Simulation summary

When TiPt₂S₂Se₄ (P3m1, no. 156) (-1.5% biaxial strain in the (0001) plane) is calculated with LDA, the near-Fermi-level density of states (DOS, window half-width ≈ 0.2 eV) is 0.267 states/eV per atom, the strain energy per atom is 4.704 meV per atom and the avg. in-plane stress (+ = tension) is -2.691 GPa.

We ran r2SCAN on CoRuAl₂ (Fm3̄m, no. 225) and found that its Co 3d electron count per atom (filled states) is 8.0, its Co 3d-band center vs. E_F (occupied states) is -1.47 eV, its Ru 4d electron count per atom (filled states) is 7.7, its Ru 4d-band center vs. E_F (occupied states) is -2.40 eV, its Al 3p electron count per atom (filled states) is 2.1 and its Al 3p-band center vs. E_F (occupied states) is -3.94 eV.